| compound | space group | method | result |
|---|---|---|---|
| intermetallic MgZr6Rh5 | Immm, No. 71 | DFT-r2SCAN | plasma energy 3.08 eV; vF,rms 3.18 ×10⁵ m/s; ρ0 × λ 17.7 ×10⁻¹⁶ Ω m²; lowest free-carrier plasma energy 2.70 eV; ħω_p (max) 3.26 eV; resistivity–mean free path product along the best axis 15.7 ×10⁻¹⁶ Ω m² |
| Ta4Ge2C | Pbam, No. 55 | DFT-r2SCAN | plasma energy 3.47 eV; vF,rms 4.44 ×10⁵ m/s; ρ0 × λ 19.8 ×10⁻¹⁶ Ω m²; lowest free-carrier plasma energy 3.10 eV; ħω_p (max) 4.03 eV; resistivity–mean free path product along the best axis 16.4 ×10⁻¹⁶ Ω m² |
| Sr2CaCu9 | R-3m | DFT-r2SCAN | plasma energy 4.10 eV; vF,rms 4.76 ×10⁵ m/s; ρ0 × λ 16.2 ×10⁻¹⁶ Ω m²; lowest free-carrier plasma energy 3.90 eV; ħω_p (max) 4.47 eV; resistivity–mean free path product along the best axis 14.3 ×10⁻¹⁶ Ω m² |
| palladium platinum telluride Pd2PtTe2 | Ibam, No. 72 | DFT-r2SCAN | plasma energy 3.73 eV; vF,rms 3.94 ×10⁵ m/s; ρ0 × λ 15.2 ×10⁻¹⁶ Ω m²; lowest free-carrier plasma energy 3.36 eV; ħω_p (max) 3.91 eV; resistivity–mean free path product along the best axis 13.4 ×10⁻¹⁶ Ω m² |
| intermetallic Mg2AgSn2 | Cmmm, No. 65 | DFT-r2SCAN | plasma energy 7.65 eV; vF,rms 11.4 ×10⁵ m/s; ρ0 × λ 10.2 ×10⁻¹⁶ Ω m²; lowest free-carrier plasma energy 6.76 eV; ħω_p (max) 8.07 eV; resistivity–mean free path product along the best axis 9.17 ×10⁻¹⁶ Ω m² |
| strontium nickel phosphide SrNiP | P213, No. 198 | DFT-r2SCAN | plasma energy 1.36 eV; vF,rms 2.22 ×10⁵ m/s; ρ0 × λ 61.9 ×10⁻¹⁶ Ω m² |
| TmPd2Sn | Fm-3m | DFT-r2SCAN | plasma energy 4.76 eV; vF,rms 6.21 ×10⁵ m/s; ρ0 × λ 14.0 ×10⁻¹⁶ Ω m² |
| CuV2Se4 | Fd-3m | DFT-r2SCAN | plasma energy 1.44 eV; vF,rms 1.70 ×10⁵ m/s; ρ0 × λ 49.0 ×10⁻¹⁶ Ω m²; transport spin polarization Pt -10 % |
| intermetallic ZrCu4Al2 | P21/m, No. 11 | DFT-r2SCAN | plasma energy 3.43 eV; vF,rms 3.91 ×10⁵ m/s; ρ0 × λ 17.7 ×10⁻¹⁶ Ω m²; lowest free-carrier plasma energy 2.68 eV; ħω_p (max) 4.01 eV; resistivity–mean free path product along the best axis 13.0 ×10⁻¹⁶ Ω m² |
| intermetallic SrCo4Ga8 | I4/mmm, No. 139 | DFT-r2SCAN | plasma energy 3.86 eV; vF,rms 4.59 ×10⁵ m/s; ρ0 × λ 18.1 ×10⁻¹⁶ Ω m²; lowest free-carrier plasma energy 3.65 eV; ħω_p (max) 3.97 eV; resistivity–mean free path product along the best axis 17.9 ×10⁻¹⁶ Ω m² |
| intermetallic Mg2Ir3Zn | P63/mmc, No. 194 | DFT-r2SCAN | plasma energy 2.65 eV; vF,rms 2.65 ×10⁵ m/s; ρ0 × λ 20.5 ×10⁻¹⁶ Ω m²; lowest free-carrier plasma energy 1.65 eV; ħω_p (max) 3.03 eV; resistivity–mean free path product along the best axis 16.2 ×10⁻¹⁶ Ω m² |
| intermetallic La11Au4In9 | Cmmm, No. 65 | DFT-r2SCAN | plasma energy 2.27 eV; vF,rms 2.90 ×10⁵ m/s; ρ0 × λ 29.9 ×10⁻¹⁶ Ω m²; lowest free-carrier plasma energy 1.66 eV; ħω_p (max) 3.04 eV; resistivity–mean free path product along the best axis 16.5 ×10⁻¹⁶ Ω m² |